Simulation summary

At the DD-r2SCANH with spin-orbit coupling level, Lu2Zr2O7 [Amm2] shows a calculated band gap of 5.61 eV.
According to r2SCAN+rVV10, Co2PtTe6 [#162] has a volume of 23.3 Å³ per atom.
According to r2SCAN+rVV10, CuSnSb2 [I-42d] has a reflectance at 450 nm of 39 %, a reflectance at 550 nm of 35 %, a reflectance at 633 nm of 32 % and a reflectance at 650 nm of 33 %.
At the DD-RSH-CAM level, Mg_Ga in GaAl3N4 [#6] (remark: further charges may be stable) shows a (0/-) CTL above the VBM of 1.22 eV and a (0/-) CTL below the CBM of 4.47 eV.
At the r2SCAN+rVV10 with HSE06 band edges level, the HfS2(0001) [P-3m1]/AlNbO4(20-1) [C2/m] interface, lattice match 3 shows a band offset VBM(HfS2) − VBM(AlNbO4) of -0.0398 eV and a band offset CBM(HfS2) − CBM(AlNbO4) of -3.31 eV.
At the r2SCAN+SOC level, holes in Ba2Zn3As2O2 [#139] (remark: The undoped crystal's own electrons and holes change the coefficient by 10 μV/K or more up to 10¹⁸ per cm³ at 600 K and up to 10¹⁹ at 900 K, and the second set's often at heavier doping and lower temperature too. Those values, of which some even have their sign reversed, hang on the gap, and on giving electrons and holes the same relaxation time. r2SCAN usually makes a gap too narrow. HSE06 gives these bands a gap of 0.96 eV) shows a 900 K Seebeck coefficient when doped to 1e+18 carriers per cubic centimeter of -75 uV/K, a 900 K Seebeck coefficient when doped to 1e+19 carriers per cubic centimeter of 366 uV/K, a 900 K Seebeck coefficient when doped to 1e+20 carriers per cubic centimeter of 257 uV/K and a 900 K Seebeck coefficient when doped to 1e+21 carriers per cubic centimeter of 101 uV/K.
According to r2SCAN+U, Li4Co3OF11 [P1] has a volume of 10.2 Å³ per atom.
According to r2SCAN+rVV10, Li2BaGeTe4 [#121] has a volume of 31.7 Å³ per atom.